Computed values

rhombohedral Mn2Sr3O6 (R-3c)
functional: r²SCAN+U
rms displacement at 298 K (Sr, c): 0.073 Å
rms displacement at 298 K (Sr, perpendicular to c): 0.072 Å
rms displacement at 298 K (Mn, c): 0.060 Å
rms displacement at 298 K (Mn, perpendicular to c): 0.070 Å
rms displacement at 298 K (O, c): 0.076 Å
rms displacement at 298 K (O, perpendicular to c): 0.081 Å